Simulation summary

## V2FeNi9 (P4/mmm)
DFT (r2SCAN) results
interband part of Im ε(ω) at a photon energy of 3 eV: 19
interband part of Im ε(ω) at a photon energy of 5 eV: 6.3

## orthorhombic SrPdCd2 (#63)
DFT (r2SCAN) results
interband part of Im ε(ω) at a photon energy of 3 eV: 7.4
interband part of Im ε(ω) at a photon energy of 5 eV: 2.0